DFT results

Q: What does r2SCAN give for Ti2FeNiSb2 (R3m)?
A: The hole mass (in the ab plane) is 1.4 m_e and the hole mass (along c) is 1.4 m_e.

Task: estimate the r2SCAN result for monoclinic O25Ta4Y10 (Pm).
Answer: hole mass (along b) 4.0 m_e and hole mass (along a) 4.9 m_e

Task: estimate the r2SCAN+rVV10 result for monoclinic AgGa5Te8 (C2).
Answer: hole mass (at 4° from the normal to the bc plane) 0.35 m_e, hole mass (along b) 0.72 m_e and hole mass (at 4° from c) 1.0 m_e

Task: estimate the r2SCAN result for trigonal Bi2Ca4O9 (P-3c1).
Answer: hole mass (in the ab plane) 5.1 m_e and hole mass (along c) 2.6 m_e

Q: What does r2SCAN+rVV10 give for orthorhombic Ba2S4Ti (Pnma)?
A: The hole mass (along b) is 0.59 m_e, the hole mass (along a) is 2.0 m_e and the hole mass (along c) is 2.5 m_e.

Task: estimate the r2SCAN result for tetragonal Al6Ca4O16W (I-4).
Answer: hole mass (in the ab plane) 8.7 m_e and hole mass (along c) 8.2 m_e

Task: estimate the r2SCAN+rVV10 result for monoclinic C6H4ClN3O4 (P21).
Answer: hole mass (along a) 2.1 m_e and hole mass (along b) 11 m_e

Task: estimate the r2SCAN+rVV10 result for Cd2AuGaTe4 (I-42m).
Answer: hole mass (in the ab plane) 0.55 m_e and hole mass (along c) 0.33 m_e

Task: estimate the r2SCAN result for rhombohedral CaGeO12S3 (R3c).
Answer: hole mass (in the ab plane) 19 m_e and hole mass (along c) 5.3 m_e

Task: estimate the r2SCAN+rVV10 result for monoclinic C18H17BrN2O2 (P21).
Answer: hole mass (along a) 4.1 m_e and hole mass (along b) 15 m_e

Q: What does r2SCAN+rVV10 give for monoclinic F9SbXe2 (Cc)?
A: The hole mass (at 10° from the normal to the bc plane) is 15 m_e and the hole mass (at 10° from c) is 40 m_e.

Task: estimate the r2SCAN+rVV10 result for monoclinic CsSe2Ti (C2/c).
Answer: hole mass (along c) 2.2 m_e

Task: estimate the r2SCAN result for orthorhombic GdO4Ta (Cmc21).
Answer: hole mass (along a) 1.2 m_e, hole mass (along c) 6.1 m_e and hole mass (along b) 23 m_e

Q: What does r2SCAN+rVV10 give for KSrPS4 (Pnma)?
A: The hole mass (along b) is 0.48 m_e, the hole mass (along c) is 4.2 m_e and the hole mass (along a) is 12 m_e.

Task: estimate the r2SCAN result for orthorhombic ErH2K3O10Si3 (Pnma).
Answer: hole mass (along c) 4.7 m_e

Q: What does r2SCAN+rVV10 give for K2PrBiS4 (P2/m)?
A: The hole mass (along a) is 0.41 m_e and the hole mass (along b) is 3.3 m_e.

Q: What does r2SCAN+U give for tetragonal CoO6PtTa (P42nm)?
A: The hole mass (in the ab plane) is 3.5 m_e and the hole mass (along c) is 10 m_e.

Task: estimate the r2SCAN+U result for triclinic CoCrF6K (P-1).
Answer: hole mass (at 3° from a) 9.7 m_e

Task: estimate the r2SCAN+U result for triclinic CoO3Zn (P-1).
Answer: hole mass (at 14° from [110]) 1.4 m_e, hole mass (at 20° from [1−11]) 2.6 m_e and hole mass (at 16° from [111]) 6.6 m_e

Q: What does r2SCAN+rVV10 give for monoclinic In2LaSe4Y (P2/m)?
A: The hole mass (normal to the ab plane) is 0.17 m_e, the hole mass (along b) is 0.41 m_e and the hole mass (along a) is 0.41 m_e.

Task: estimate the r2SCAN result for Na2Sc2TiSe6 (C2/m).
Answer: hole mass (along b) 0.28 m_e, hole mass (along a) 0.35 m_e and hole mass (normal to the ab plane) 9.8 m_e

Q: What does r2SCAN give for Mn2ZrS4 (P4122)?
A: The hole mass (in the ab plane) is 0.82 m_e and the hole mass (along c) is 3.5 m_e.

Task: estimate the r2SCAN+U result for tetragonal Cr2CuO8Pa (I-4m2).
Answer: hole mass (in the ab plane) 14 m_e and hole mass (along c) 8.2 m_e

Q: What does r2SCAN+rVV10 give for orthorhombic AsCaSbSrZn (Cmc21)?
A: The hole mass (along a) is 0.27 m_e, the hole mass (along b) is 0.90 m_e and the hole mass (along c) is 1.4 m_e.

Task: estimate the r2SCAN+rVV10 result for triclinic RbSSe3 (P-1).
Answer: hole mass (at 15° from [011]) 0.63 m_e, hole mass (at 14° from the normal to the bc plane) 1.3 m_e and hole mass (at 23° from b) 3.0 m_e

Q: What does r2SCAN give for monoclinic AmCs2F4O2 (C2/m)?
A: The hole mass (along b) is 8.7 m_e.

Q: What does r2SCAN give for monoclinic Ca2O6SbYb (Pc)?
A: The hole mass (normal to the bc plane) is 10 m_e, the hole mass (along b) is 13 m_e and the hole mass (along c) is 16 m_e.

Q: What does r2SCAN give for triclinic La2O9Tc2 (P-1)?
A: The hole mass (at 5° from b) is 2.4 m_e and the hole mass (along a) is 29 m_e.

Q: What does r2SCAN+rVV10 give for Rb3Ca2I2Cl5 (I4/mmm)?
A: The hole mass (in the ab plane) is 2.7 m_e.

Task: estimate the r2SCAN result for orthorhombic FeSb4 (C2221).
Answer: hole mass (along a) 1.3 m_e, hole mass (along c) 2.2 m_e and hole mass (along b) 5.9 m_e

Q: What does r2SCAN+rVV10 give for rhombohedral Cu3P2Rb3 (R-3m)?
A: The hole mass (in the ab plane) is 1.8 m_e and the hole mass (along c) is 0.94 m_e.

Task: estimate the r2SCAN+rVV10 result for monoclinic CuF3O2 (P2/m).
Answer: hole mass (along [101]) 5.8 m_e and hole mass (along b) 8.6 m_e